compound  space group  system  functional  result
Ba5Re3O15F  P6_3cm  -  r²SCAN  n(Ba 5p) per atom summed over filled states 5.9; occupied Ba 5p band center relative to the valence band maximum -10.33 eV; n(Re 5d) per atom summed over filled states 3.8; occupied Re 5d band center relative to the valence band maximum -4.91 eV; n(O 2p) per atom summed over filled states 4.9; occupied O 2p band center relative to the valence band maximum -2.39 eV
Sc4MgCu2Ag  R-3m  -  r²SCAN  computed bandgap energy 0.00 eV
Au2O(SeO3)2  Pba2  S on O's site, site 2a at 0 0 0.69  HSE  transition level ε(+/2+) measured from the VBM 0.49 eV; transition level ε(+/2+) measured down from the CBM 2.51 eV; transition level ε(0/+) measured from the VBM 0.65 eV; donor ionization energy (0/+) 2.35 eV
LiPdP  F-43m  -  MACE-MPA-0 (machine-learned potential)  ΔE_f -0.50 eV atom⁻¹
CaBi2FeO6  R3  -  r²SCAN+U shifted to the HSE06 gap  computed absorption onset energy minus bandgap 0.05 eV; photon energy at which the direct absorption coefficient reaches 10 μm⁻¹ 1.24 eV; α_direct at λ = 589 nm 1.2 per μm; η_max of an ideal 0.5 μm thick solar cell (direct transitions only) 29.7 %
WAl5  P6_322  -  r²SCAN  phonon free energy at 50 K 48 meV atom⁻¹; phonon free energy at 100 K 47 meV atom⁻¹; phonon free energy at 200 K 36 meV atom⁻¹; phonon free energy at 298 K 17 meV atom⁻¹; phonon free energy at 600 K -83 meV atom⁻¹; phonon free energy at 1000 K -273 meV atom⁻¹
Sc0.733Y0.267S  Fm-3m  random mixed crystal  r²SCAN  ΔE_f -2.13 eV atom⁻¹
SiC  Cmmm  +0.8% biaxial strain in the (001) plane  rev-vdW-DF2  ΔE vs. the undeformed cell 1.505 meV atom⁻¹; half-trace of the in-plane stress tensor (compression negative) 2.096 GPa
Ti4MnSe8  R-3m  Sb-for-Se substitution (3-fold site), 1 in 16  HSE  total spin moment per cell 10.56 μ_B; largest on-site spin moment 4.431 μ_B
KLiAgCl3  P21/m  -  r²SCAN+rVV10  shortest Li–Cl distance 2.36 Å; shortest Ag–Cl distance 2.66 Å; shortest K–Cl distance 3.09 Å
Y2BiSb  I4_1/amd  -  r²SCAN+rVV10  G 39.0 GPa; modulus of elasticity 96.9 GPa; transverse contraction ratio 0.24; mass per unit volume 6.96 g cm⁻³; modulus of hydrostatic compression 63.0 GPa; universal anisotropy 1.1
MgRh  C2/m  -  r²SCAN  CIELAB lightness L* 84; CIELAB red-green coordinate a* -3; yellowness (b*) 3; CIE 1976 a,b chroma 4
RbMnAsO  Pmc2_1  -  HSE  computed smallest direct gap 0.67 eV
LiCdPS4  I-4  -  r²SCAN  ε_s 7.9
Sc2NiAu  Fm-3m  -  r²SCAN  shortest Sc–Au distance 2.84 Å; shortest Sc–Ni distance 2.84 Å
SrNiIn4  Cmcm  -  r²SCAN  mass per unit volume 7.13 g cm⁻³; decomposition energy ΔE_d (compound minus competing phases) 15 meV atom⁻¹; E_coh 3.06 eV atom⁻¹; N(E_F) 0.37 per eV per atom